First-principles data

double perovskite Sr2CaIrO6 by DFT-r2SCAN → RMS atomic displacement (Ir, a axis, 298 K) 0.056 angstrom, r.m.s. amplitude of vibration of iridium parallel to the b axis at 298 K 0.056 angstrom, rms displacement of Ir along c at 298 K 0.057 angstrom, RMS atomic displacement (O, a axis, 298 K) 0.092 angstrom, r.m.s. amplitude of vibration of oxygen parallel to the b axis at 298 K 0.093 angstrom, rms displacement of O along c at 298 K 0.094 angstrom
Ba7Sn(BO3)6 [R-3, No. 148] by DFT-r2SCAN → rms displacement of Ba along c at 298 K 0.097 angstrom, rms thermal displacement of Ba atoms normal to the c axis at 298 K 0.100 angstrom, rms displacement of Sn along c at 298 K 0.068 angstrom, rms thermal displacement of Sn atoms normal to the c axis at 298 K 0.074 angstrom, rms displacement of B along c at 298 K 0.085 angstrom, rms thermal displacement of B atoms normal to the c axis at 298 K 0.090 angstrom
MgO [Ibam, No. 72] by DFT-r2SCAN → RMS atomic displacement (Mg, a axis, 298 K) 0.075 angstrom, r.m.s. amplitude of vibration of magnesium parallel to the b axis at 298 K 0.070 angstrom, rms displacement of Mg along c at 298 K 0.064 angstrom, RMS atomic displacement (O, a axis, 298 K) 0.077 angstrom, r.m.s. amplitude of vibration of oxygen parallel to the b axis at 298 K 0.072 angstrom, rms displacement of O along c at 298 K 0.064 angstrom
SrMoO3 [P21/m] by r²SCAN+U → RMS atomic displacement (Sr, a axis, 298 K) 0.089 angstrom, r.m.s. amplitude of vibration of strontium parallel to the b axis at 298 K 0.084 angstrom, rms displacement of Sr along c at 298 K 0.085 angstrom, RMS atomic displacement (Mo, a axis, 298 K) 0.052 angstrom, r.m.s. amplitude of vibration of molybdenum parallel to the b axis at 298 K 0.054 angstrom, rms displacement of Mo along c at 298 K 0.052 angstrom
δ-SrSiO3 by DFT-r2SCAN → RMS atomic displacement (Sr, a axis, 298 K) 0.097 angstrom, r.m.s. amplitude of vibration of strontium parallel to the b axis at 298 K 0.094 angstrom, rms displacement of Sr along c at 298 K 0.087 angstrom, RMS atomic displacement (Si, a axis, 298 K) 0.079 angstrom, r.m.s. amplitude of vibration of silicon parallel to the b axis at 298 K 0.079 angstrom, rms displacement of Si along c at 298 K 0.074 angstrom
Ba6Te3Se2S [C2/m, No. 12] by r²SCAN+rVV10 → RMS atomic displacement (Ba, a axis, 298 K) 0.108 angstrom, r.m.s. amplitude of vibration of barium parallel to the b axis at 298 K 0.106 angstrom, rms displacement of Ba along c at 298 K 0.107 angstrom, RMS atomic displacement (Te, a axis, 298 K) 0.109 angstrom, r.m.s. amplitude of vibration of tellurium parallel to the b axis at 298 K 0.109 angstrom, rms displacement of Te along c at 298 K 0.107 angstrom
SnSbSe3 [P21/m] by r²SCAN+rVV10 → RMS atomic displacement (Se, a axis, 298 K) 0.131 angstrom, r.m.s. amplitude of vibration of selenium parallel to the b axis at 298 K 0.125 angstrom, rms displacement of Se along c at 298 K 0.118 angstrom
BaSb [P-62m, No. 189] by r²SCAN+rVV10 → rms displacement of Ba along c at 298 K 0.119 angstrom, rms thermal displacement of Ba atoms normal to the c axis at 298 K 0.115 angstrom, rms displacement of Sb along c at 298 K 0.113 angstrom, rms thermal displacement of Sb atoms normal to the c axis at 298 K 0.122 angstrom
Ba5Re3O15Cl [P63cm] by DFT-r2SCAN → rms displacement of Ba along c at 298 K 0.102 angstrom, rms thermal displacement of Ba atoms normal to the c axis at 298 K 0.099 angstrom, rms displacement of Re along c at 298 K 0.087 angstrom, rms thermal displacement of Re atoms normal to the c axis at 298 K 0.085 angstrom, rms displacement of O along c at 298 K 0.127 angstrom, rms thermal displacement of O atoms normal to the c axis at 298 K 0.116 angstrom
Cs2KMnF6 [I4/mmm, No. 139] by r²SCAN+U → rms displacement of Cs along c at 298 K 0.134 angstrom, rms thermal displacement of Cs atoms normal to the c axis at 298 K 0.134 angstrom, rms displacement of K along c at 298 K 0.111 angstrom, rms thermal displacement of K atoms normal to the c axis at 298 K 0.112 angstrom, rms displacement of Mn along c at 298 K 0.097 angstrom, rms thermal displacement of Mn atoms normal to the c axis at 298 K 0.094 angstrom
Cu2HgGeTeS3 [Cm, No. 8] by DFT-r2SCAN → RMS atomic displacement (S, a axis, 298 K) 0.100 angstrom, r.m.s. amplitude of vibration of sulfur parallel to the b axis at 298 K 0.105 angstrom, rms displacement of S along c at 298 K 0.102 angstrom
InSnTe [R-3m] by r²SCAN+rVV10 → rms thermal displacement of In atoms normal to the c axis at 298 K 0.145 angstrom, rms thermal displacement of Te atoms normal to the c axis at 298 K 0.136 angstrom